K2Cd2PoO6 in C2/m, monoclinic by r2SCAN => m_e* along b 0.47 m0, effective mass of electrons at an angle of 6° to the crystallographic a axis 0.48 m0, effective electron mass at 6° to the ab-plane normal 0.71 m0
NiPd4Ag2 in Cmmm, orthorhombic by r2SCAN => unscreened plasma energy of the conduction electrons 6.15 eV, smallest principal Drude plasma energy ħω_p 5.43 eV, lowest-energy plasmon 7.62 eV, plasmonic quality factor −ε_1/ε_2 at 633 nm 0.64, α_s (opaque sample) 29 %, daylight transmittance of a 10 nm film 26 %
Ag2BiHg2Al4SbTe6 in Pmm2, orthorhombic by HSE06 with spin-orbit coupling => energy gap E_g from the HSE06 hybrid functional with spin–orbit interaction 0.22 eV, spin splitting at the top of the valence band with the HSE06 hybrid functional 13 meV, VBM k-linear spin-splitting strength (HSE06+SOC) 1.30 eV Å, Rashba character of the spin texture around the valence band maximum in HSE06 65 %, HSE06 share of the spin texture along one axis near the VBM 98 %, overall proportion of VBM spin polarization along one axis from HSE06 97 %
SnGe in Cm, on the lattice of AlGe by HSE06 => computed band-gap energy 0.00 eV
C15H13ClN2S in P-1, triclinic by r²SCAN+rVV10 => splitting of the top two valence bands 0.05 eV
magnesium niobate in C2/m, monoclinic, valence-band holes by HSE06 with spin–orbit coupling => largest ratio of power factor to scattering time at 300 K 26 ×10¹⁰ W/(m K² s), largest ratio of power factor to scattering time at 600 K 43 ×10¹⁰ W/(m K² s), largest ratio of power factor to scattering time at 900 K 47 ×10¹⁰ W/(m K² s)
SrPd2Sb in R-3m, rhombohedral by r2SCAN => daylight transmittance of a 10 nm film 48 %, spectral width of the hyperbolic regime 0.46 eV, average interband dielectric loss factor ε″ over the 800–2500 nm band 12
aluminum selenide in Pna21, orthorhombic by GW (G0W0 from r²SCAN) => computed band-gap energy 2.08 eV [observed: Al2Se3 (wurtzite, P63mc): band gap 3.1 eV (298 K)]